Simulation summary

crystal & space group & functional & result \\
\hline
MgCd2SSe2 & No. 156 & r2SCAN meta-GGA & unit cell volume (Z = 1) 127.5 Å³; volume per atom 21.25 Å³ \\
Cs2TlTaSe4 & No. 121 & r2SCAN+D3(BJ)-ATM & volume of the unit cell (Z = 2) 588.9 Å³ \\
Ru2CoPtSi8 & No. 10 & DFT (PBE) & unit cell volume 178.7 Å³; number of formula units Z 1 \\
Ge2SeSO6 & Pm & SCAN & volume of the conventional unit cell 159.1 Å³; number of formula units Z 1; volume per atom 15.91 Å³ \\
TiS3 & No. 11 & r2SCAN+rVV10 & conventional cell volume 148.5 Å³; number of atoms in the cell 8 \\
SnTiSi2O7 & No. 5 & DFT (PBEsol) & unit cell volume (22 atoms) 259.0 Å³; volume per atom 11.77 Å³ \\
GeHfCSn & No. 156 & PET-OMat-S (machine-learned potential) & conventional cell volume 79.41 Å³; number of formula units Z 1; volume per atom 19.85 Å³ \\
Sb2OSeS & No. 12 & HSE06+D3 & cell volume V (Z = 4) 429.6 Å³ \\
Cu2Al3 & I4/mmm & EAM (force field) & unit cell volume 149.6 Å³; number of formula units Z 2 \\
PbSnS2 & P-3m1 & PET-OMat-S (machine-learned potential) & volume of the unit cell 312.0 Å³; number of atoms in the cell 12 \\
FeB-type ZrSi & - & PET-OMat-S (machine-learned potential) & unit cell volume 141.8 Å³; number of atoms in the cell 8 \\
MgZrN2 & No. 156 & DFT (PBEsol) & unit cell volume 50.22 Å³; number of atoms in the cell 4 \\